Simulation summary

Calculations on rhombohedral YAu4In3 in R-3m with DFT (r2SCAN) yield a ΔE_hull of 91 meV/atom, an atomization energy per atom of 3.58 eV atom⁻¹, a DOS at E_F of 0.40 per eV per atom, a γ_bare of 7.60 mJ/(mol K²), a D_calc of 12 g/cm3 and a spin-orbit-corrected formation energy per atom of -0.454 eV atom⁻¹. Calculations on tetragonal Ba2CaLa in P4mm with DFT (r2SCAN) yield a ΔE_hull of 82 meV/atom, an atomization energy per atom of 2.44 eV atom⁻¹, a DOS at E_F of 0.40 per eV per atom, a γ_bare of 3.80 mJ/(mol K²) and a D_calc of 3.56 g/cm3.